Mg$_4$Pt$_2$GaSn (P$\bar{6}$m2) by LDA -> density of states N(E) averaged over approximately E$_F$ ± 0.2 eV 0.184 states/eV per atom
Ca$_2$PdPtN$_2$ (Pmmm) by GGA-PBEsol -> density of states N(E) averaged over approximately E$_F$ ± 0.2 eV 0.380 states/eV per atom, G$_{VRH}$ 50.65 GPa, E$_{Hill}$ 131.9 GPa, orientationally averaged unscreened plasma frequency 4.570 eV, mean ρ$_0$ × λ over crystal directions 14.60 10⁻¹⁶ Ω m², polycrystalline Poisson's ratio ν (Hill average) 0.302
LaPtAl (Pnma), (001) surface, 3.9 Å film by GGA-PBEsol -> density of states N(E) averaged over approximately E$_F$ ± 0.2 eV 0.808 states/eV per atom
Mg$_2$ScPb (P4/mmm) by rVV10 -> density of states N(E) averaged over approximately E$_F$ ± 0.2 eV 0.424 states/eV per atom, Fermi velocity averaged over the Fermi surface 6.017 10⁵ m/s
CrRh8, (100) film, about 8 Å thick ({110} on the underlying cubic axes), with Co for the outermost Rh by LDA (remark: doubtful) -> density of states N(E) averaged over approximately E$_F$ ± 0.2 eV 1.563 states/eV per atom, electron spin polarization in an energy window around E$_F$ -23.23 %, largest single-site spin moment (m$_{max}$) 1.901 μB
Zr$_3$CoGe$_2$ (Pnma), (100)-oriented surface, film thickness 16.0 Å by r²SCAN -> density of states N(E) averaged over approximately E$_F$ ± 0.2 eV 0.677 states/eV per atom
LaMo$_2$SiGeC (P4mm) by r²SCAN -> density of states N(E) averaged over approximately E$_F$ ± 0.2 eV 0.429 states/eV per atom, G$_{VRH}$ 105.9 GPa, E$_{Hill}$ 262.5 GPa, elastic stiffness constant C$_{11}$ 374.4 GPa, elastic stiffness constant C$_{12}$ 86.17 GPa, elastic stiffness constant C$_{13}$ 82.84 GPa
Ni$_6$In (R$\bar{3}$) by HSEsol -> density of states N(E) averaged over approximately E$_F$ ± 0.2 eV 0.326 states/eV per atom, electron spin polarization in an energy window around E$_F$ -22.90 %, largest single-site spin moment (m$_{max}$) 0.862 μB
La$_2$GaAl$_2$Ge (P$\bar{6}$m2), -0.5% equibiaxial strain in (0001) by r2SCAN+SOC -> density of states N(E) averaged over approximately E$_F$ ± 0.2 eV 0.401 states/eV per atom
KOsOBr4 (C2/m), -1.6% uniaxial strain along [001] by MS-PBEl -> density of states N(E) averaged over approximately E$_F$ ± 0.2 eV 0.939 states/eV per atom
Zr$_2$CO (R3m), fixed Ti$_2$CO cell by r²SCAN -> density of states N(E) averaged over approximately E$_F$ ± 0.2 eV 0.139 states/eV per atom, orientationally averaged unscreened plasma frequency 3.471 eV, in-plane Drude plasma frequency 3.746 eV, Drude plasma energy ħω_p along the c axis 2.841 eV, mean ρ$_0$ × λ over crystal directions 23.70 10⁻¹⁶ Ω m², (ρλ)_ab 20.65 10⁻¹⁶ Ω m²
TaSe2, sheet, two layers, parallel, Se over Se by HSEsol -> density of states N(E) averaged over approximately E$_F$ ± 0.2 eV 0.474 states/eV per atom
UPb$_2$ (Cmmm) by r²SCAN -> density of states N(E) averaged over approximately E$_F$ ± 0.2 eV 0.653 states/eV per atom, electron spin polarization in an energy window around E$_F$ 29.17 %, largest single-site spin moment (m$_{max}$) 2.704 μB
ScPdGa, (001)-cut slab, t ≈ 8 Å, outermost Ga atoms replaced with Al by GGA-PBEsol -> density of states N(E) averaged over approximately E$_F$ ± 0.2 eV 0.766 states/eV per atom
Pd$_5$ZnAl$_2$ (Cmmm) by r²SCAN -> density of states N(E) averaged over approximately E$_F$ ± 0.2 eV 0.190 states/eV per atom
Hf$_2$Nb$_3$C$_2$N$_3$ (C2/m), (100)-oriented surface, film thickness 4.6 Å by MVS -> density of states N(E) averaged over approximately E$_F$ ± 0.2 eV 0.647 states/eV per atom
ScTiCo$_4$Al$_2$ (P4/mmm) by r²SCAN -> density of states N(E) averaged over approximately E$_F$ ± 0.2 eV 0.414 states/eV per atom, electron spin polarization in an energy window around E$_F$ 94.24 %, largest single-site spin moment (m$_{max}$) 0.524 μB
L12 PtNi$_3$ (Pm$\bar{3}$m) by PBEsol+SOC -> density of states N(E) averaged over approximately E$_F$ ± 0.2 eV 1.672 states/eV per atom, largest single-site spin moment (m$_{max}$) 0.634 μB, maximum magnitude of the site-projected orbital moment 0.095 μB
In$_3$GaO (Pm$\bar{3}$m), fixed Y$_3$GaO cell by GGA-PBEsol -> density of states N(E) averaged over approximately E$_F$ ± 0.2 eV 0.532 states/eV per atom, elastic stiffness constant C$_{11}$ 76.28 GPa, elastic stiffness constant C$_{12}$ 66.79 GPa, elastic stiffness constant C$_{44}$ -10.66 GPa
YZr$_4$TiGe$_4$ (P4/m) by HISS+SOC -> density of states N(E) averaged over approximately E$_F$ ± 0.2 eV 0.664 states/eV per atom
tetragonal Fe1 Ge2 Mn1 Zr1 (#119), external pressure of 3 GPa by mTASK -> density of states N(E) averaged over approximately E$_F$ ± 0.2 eV 0.357 states/eV per atom, electron spin polarization in an energy window around E$_F$ -28.15 %, largest single-site spin moment (m$_{max}$) 3.482 μB
Nb$_2$Zn (P4/nmm) by HSEsol -> density of states N(E) averaged over approximately E$_F$ ± 0.2 eV 0.690 states/eV per atom
ScPtCo$_2$ (P4/mmm), external pressure of 10 GPa by mBEEF -> density of states N(E) averaged over approximately E$_F$ ± 0.2 eV 0.393 states/eV per atom, Fermi velocity averaged over the Fermi surface 3.890 10⁵ m/s, electron spin polarization in an energy window around E$_F$ -74.60 %, largest single-site spin moment (m$_{max}$) 1.579 μB
Ti$_2$In (Cmcm), -1.5% equibiaxial strain in (001) by r2SCAN+SOC -> density of states N(E) averaged over approximately E$_F$ ± 0.2 eV 0.812 states/eV per atom, strain energy E$_s$ 6.735 meV/atom, mean biaxial stress (tension positive) -4.144 GPa
ZrHf$_3$Si$_3$Ge (Pm), fixed ZrTi$_3$Si$_3$Ge cell by LDA -> density of states N(E) averaged over approximately E$_F$ ± 0.2 eV 0.244 states/eV per atom
fluorite-type PtAl2 (Fm-3m), +2.4% uniaxial strain along [111] by HSE -> density of states N(E) averaged over approximately E$_F$ ± 0.2 eV 0.337 states/eV per atom, Fermi velocity averaged over the Fermi surface 11.60 10⁵ m/s, strain energy E$_s$ 5.443 meV/atom, tension-positive uniaxial stress 3.286 GPa
cubic TiAl$_3$ by LDA -> density of states N(E) averaged over approximately E$_F$ ± 0.2 eV 0.579 states/eV per atom, Fermi velocity averaged over the Fermi surface 5.259 10⁵ m/s
BaSbAs (P2$_1$/m), (010)-oriented surface, film thickness 4.3 Å by GGA-PBEsol -> density of states N(E) averaged over approximately E$_F$ ± 0.2 eV 1.097 states/eV per atom
rock-salt CdO, [001] axis strained by -4.5%, remaining dimensions unchanged by vdW-DF3-opt2 -> density of states N(E) averaged over approximately E$_F$ ± 0.2 eV 0.144 states/eV per atom, strain energy E$_s$ 20.86 meV/atom, tension-positive uniaxial stress -12.05 GPa
Hf$_3$Ti$_3$CoSeS (P$\bar{6}$), +0.8% equibiaxial strain in (0001) by HSE -> density of states N(E) averaged over approximately E$_F$ ± 0.2 eV 0.395 states/eV per atom, strain energy E$_s$ 1.639 meV/atom, mean biaxial stress (tension positive) 1.992 GPa
Ta2WCo5 (Pmmm) by WC -> density of states N(E) averaged over approximately E$_F$ ± 0.2 eV 1.017 states/eV per atom
RuAuSn$_4$ (P4/mmm) by r2SCAN+SOC -> density of states N(E) averaged over approximately E$_F$ ± 0.2 eV 0.350 states/eV per atom